Calculated properties

Q: What does perturbation theory (r2SCAN+U) give for Cu3AuO2 (R-3m) (temperature: 600, bands: hse06, carriers: holes, doping: 19)?
A: The electronic permittivity, as AMSET was given it is 7.5.

Q: What does perturbation theory (r2SCAN) give for TlBiTe$_2$ (#160) (temperature: 300, bands: hse06, carriers: holes, doping: 19)?
A: The electronic permittivity, as AMSET was given it is 17.4.

Q: What does perturbation theory (r2SCAN) give for Cu2In2Te3S (C2)?
A: The electronic permittivity, as AMSET was given it is 11.3.

Task: estimate the perturbation theory (r2SCAN) result for PbSnO$_3$ (#148).
Answer: electronic permittivity, as AMSET was given it 4.5

Task: estimate the perturbation theory (r2SCAN) result for ScNbNi$_2$Ge$_2$ (#160).
Answer: electronic permittivity, as AMSET was given it 19.6

Task: estimate the perturbation theory (r2SCAN) result for ordered CdAs$_{0.5}$P$_{0.5}$ (#14) (temperature: 900, bands: hse06, carriers: electrons, doping: 19).
Answer: electronic permittivity, as AMSET was given it 15.5

Q: What does perturbation theory (r2SCAN) give for K$_8$As$_2$Te (#166) (temperature: 600, bands: hse06, carriers: electrons, doping: 19)?
A: The electronic permittivity, as AMSET was given it is 4.9.

Task: estimate the perturbation theory (r2SCAN) result for löllingite (FeAs$_2$).
Answer: electronic permittivity, as AMSET was given it 21.8

Task: estimate the perturbation theory (r2SCAN) result for SrY$_2$Te$_4$ (#10).
Answer: electronic permittivity, as AMSET was given it 6.8

Q: What does perturbation theory (r2SCAN) give for RbF·H$_2$O (#62)?
A: The electronic permittivity, as AMSET was given it is 2.0.

Q: What does perturbation theory (r2SCAN) give for Mg$_2$Si$_2$AsP$_3$ (#5)?
A: The electronic permittivity, as AMSET was given it is 8.0.

Task: estimate the perturbation theory (r2SCAN) result for Sb2TeSe2 (Pnma) (temperature: 600, bands: hse06, carriers: electrons, doping: 19).
Answer: electronic permittivity, as AMSET was given it 19.4

Q: What does perturbation theory (r2SCAN) give for Ga4Ge3SiO8N4 (P2) (temperature: 300, bands: hse06, carriers: electrons, doping: 19)?
A: The electronic permittivity, as AMSET was given it is 4.4.